- PbAuF4 (P-1): HSE06 calculated least direct gap 2.51 eV, calculated band gap with spin-orbit coupling 2.56 eV, calculated least direct gap with spin-orbit coupling 2.56 eV
- Ta3Ag2 (#139): PET-MAD-S 1.6 (machine-learned potential) formation energy 0.1 eV per atom
- CaHf2Pt2 (#139): r2SCAN bulk modulus 118 GPa
- Pd12Ag3Ge (#123): r2SCAN magnetisation 0.033 T, spin polarisation at Fermi level -7 %
- Y10Ge3Te3 (#189): r2SCAN field gradient Vzz (Ge) 5.29 ×10²¹ V/m², field gradient's asymmetry (Ge) 0.35, quadrupole coupling size (Ge) 25.1 MHz, highest NQR line (Ge) 4.14 MHz, field gradient Vzz (Te) 3.31 ×10²¹ V/m², field gradient's asymmetry (Te) 0.70
- CaCu10Ag (#47): r2SCAN colour CIELAB (L*) 84, colour CIELAB (a*) 0.00, colour CIELAB (b*) 6, colour CIELAB (C*) 6
- zinc-blende GaAs (F-43m), B on Ga's site next to a vacancy of Ga: HSE06 (remark: B_Ga–v_Ga can rearrange into a lower defect; v_Ga can rearrange into a lower defect) binding energy (positive if they attract) (Fermi level at the valence band's top) 0.09 eV, binding energy (positive if they attract) (Fermi level at mid-gap) 0.09 eV, binding energy (positive if they attract) (Fermi level at the conduction band's bottom) 0.02 eV, binding energy (positive if they attract) (between neutral defects) 0.09 eV
- MgNiIn4 (#140): r2SCAN+rVV10 redness a* less yellowness b* 1.2